Simulation summary

| crystal | space group | theory | remark | directionally averaged hole effective mass (harmonic mean) [mₑ] |
|---|---|---|---|---|
| Ba6Au3SbAs2 | Immm | optB88-vdW | doubtful | 0.491 |
| NaZrPO5 | C2/c | DFT-r2SCAN | doubtful | 0.864 |
| ThSF2 | Pmmn | mTASK | - | 0.598 |
| BaSrSn | F-43m | TASK | - | 0.762 |
| BAl3P4 | Amm2 | DFT-r2SCAN | - | 0.340 |
| COS | R3m | TASK | - | 5.140 |
| Bi3AsS3Te3 | Pm | r2SCAN+D3(BJ)-ATM | - | 0.255 |
| Sc2H2IBr3 | P3m1 | rev-vdW-DF2 | doubtful: two programs disagree under rev-vdW-DF2 | 1.102 |